Q: What does r2SCAN+rVV10 give for orthorhombic Ca2Ge(100)/orthorhombic Na2PtO2(001)?
A: The work per unit area to separate the interface into two free surfaces is 1.41 J m⁻², the minimum atom–atom distance between film and substrate is 2.20 angstrom and the interfacial dipole is 1.35 eV.

Task: estimate the r2SCAN result for aluminum nitride in F-43m, no. 216.
Answer: temperature derivative of the valence band maximum energy at 300 K without thermal expansion 0.25 meV/K, zero-point renormalization of the valence band maximum at fixed lattice parameters 237 meV and valence band edge shift at 300 K (fixed lattice) 276 meV

Task: estimate the r2SCAN result for Zn2AlO2N in Cmc2_1, no. 36 (remark: signs depend on the cell's orientation).
Answer: electronic contribution to the Pockels coefficient r33 -1.31 pm/V, electronic contribution to the Pockels coefficient r13 0.36 pm/V, electronic contribution to the Pockels coefficient r51 0.36 pm/V, electronic contribution to the Pockels coefficient r23 -0.07 pm/V and electronic contribution to the Pockels coefficient r42 -0.07 pm/V

Q: What does HSE06 give for K6VP4 in P6_3mc, no. 186?
A: The calculated VBM–CBM gap is 0.0 eV.

Q: What does r2SCAN+rVV10 give for Pd substituting for Si in chalcopyrite CdSiAs2 in I-42d (1 in 8)?
A: The substitution energy is 1.7 eV.

Q: What does r2SCAN+rVV10 give for CsSc2Br6 in C2/m?
A: The NN Sc–Br separation is 2.66 angstrom and the NN Cs–Br separation is 3.54 angstrom.

Task: estimate the PBEsol result for Ti4CrZn3Ga8 in P4/mmm, no. 123.
Answer: formation energy per atom -0.4 eV atom⁻¹

Q: What does v2-sregTM give for a sheet of TaNbCSe2 (two layers, parallel, Se over Se) (remark: doubtful)?
A: The DOS within ~0.2 eV of E_F is 0.234 states/eV per atom.